When MoBiF₆ (R3̄) is calculated with r²SCAN+U, the electron density of states mass is 1.3 m_e, the effective density of conduction states at 300 K is 3.6e+19 per cm³, the distance to the next conduction band of its spin is 0.56 eV, the distance to the conduction bottom of the other spin is 0.22 eV, the hole mass is 3.5 m_e and the hole density of states mass is 4.6 m_e.

When PdTeO₄ (C2/c) is calculated with DFT (r2SCAN), the electron density of states mass is 1.9 m_e, the effective density of conduction states at 300 K is 6.4e+19 per cm³, the distance to the next conduction band is 0.66 eV, the hole mass is 7.7 m_e, the hole density of states mass is 18 m_e and the effective density of valence states at 300 K is 1.9e+21 per cm³.

When MnHgLi₂Br₆ (R3) is calculated with r²SCAN+U+rVV10, the electron density of states mass is 0.48 m_e, the effective density of conduction states at 300 K is 8.4e+18 per cm³, the distance to the next conduction band of its spin is 0.43 eV, the hole mass is 2.4 m_e, the hole density of states mass is 3.2 m_e and the effective density of valence states at 300 K is 1.4e+20 per cm³.

When WCs₃F₈ (I4̄2m) is calculated with r²SCAN+U, the electron density of states mass is 2.0 m_e, the effective density of conduction states at 300 K is 7.3e+19 per cm³, the distance to the next conduction band of its spin is 0.78 eV, the distance to the conduction bottom of the other spin is 0.20 eV, the hole mass is 32 m_e and the hole density of states mass is 16 m_e.